Simulation summary

Formula	Symmetry	Functional	Result
LuScNi4O8	C2/m	PET-OMat-S (machine-learned potential)	volume of the unit cell (Z = 2) 327.1 Å³
PtNiSi2	Pmc21	r²SCAN	volume of the unit cell 107.7 Å³; number of formula units Z 2
Ir2CoNiAl4	P4/mmm	MACE-MPA-0 (machine-learned potential)	volume of the unit cell 102.5 Å³; number of atoms in the cell 8; volume per atom 12.81 Å³
ZrSnSi6C4Ge4	Amm2	PET-OMAD-S (machine-learned potential)	volume of the unit cell 516.2 Å³; number of formula units Z 2